Simulation summary

trigonal MgZn$_7$O$_8$ (magnesium zinc oxide) in P3m1, trigonal, Li$_\text{Zn}$, 1b site (1/3, 2/3, 0.5), under the growth conditions most favorable for the defect by r²SCAN with HSE06 band edges (remark: further charges may be stable) -> formation energy ΔE$_f$ with the Fermi level at the center of the bandgap 0.77 eV
triclinic Ni-Pd-Pt compound Ni$_2$PdPt$_5$ in P1, triclinic by r2SCAN -> mean atomic volume 14.4 Å³/atom